PBEsol gives AlGa8InSb10 (space group Pm, monoclinic) a unit-cell volume of 586.0 Å³ and a number of formula units Z of 1.

HSE06 gives DyInO3 (space group Pnma) a unit-cell volume of 257.2 Å³ and a number of atoms in the cell of 20.

PBEsol gives CdF6Sr2 (space group Cmce, orthorhombic) a unit-cell volume (36 atoms) of 541.5 Å³.

r2SCAN gives As6Hf4Ru7 (space group Im-3m, cubic) a unit-cell volume of 532.1 Å³ and a number of formula units Z of 2.

HSE03 predicts that Cu3Sc2Ti (space group Cmmm, orthorhombic) (remark: doubtful) has a unit-cell volume of 199.7 Å³ and a number of formula units Z of 2.

PBEsol gives BAl3P3Sb (space group Pmm2) a unit-cell volume (Z = 1) of 158.4 Å³.

r2SCAN gives Fe8Sb3As (space group I4mm) a unit-cell volume of 379.6 Å³, a number of atoms in the cell of 24 and a volume per atom of 15.81 Å³.

LDA predicts that Ca2O7Si2Zn (space group P-42_1m, tetragonal) has a unit-cell volume (Z = 2) of 290.9 Å³.

PET-MAD-S 1.6 (machine-learned potential) predicts that BaISe (space group Immm, orthorhombic) has a unit-cell volume (12 atoms) of 498.9 Å³.

r2SCAN+rVV10 gives Ag8S8Sn3Te4W (space group Cm, monoclinic) a unit-cell volume (48 atoms) of 1222 Å³ and a volume per atom of 25.45 Å³.

PBE gives InGaAsSb (space group Pmm2) a unit-cell volume of 119.3 Å³ and a number of formula units Z of 1.

PBEsol gives Fe3Ge (space group Pm-3m) a unit-cell volume (Z = 1) of 46.55 Å³.

LDA gives Al3N4Sc (space group P-43m, cubic) a unit-cell volume of 89.01 Å³, a number of formula units Z of 1 and a volume per atom of 11.13 Å³.

PBE+D3 predicts that D022 TiAl3 (space group I4/mmm) has a unit-cell volume (Z = 2) of 122.3 Å³.

r2SCAN predicts that HfPtSi (space group F-43m) has a unit-cell volume (Z = 4) of 224.2 Å³ and a volume per atom of 18.69 Å³.

r2SCAN+rVV10 gives C15H13N3 (space group P-1) a unit-cell volume (Z = 2) of 578.5 Å³.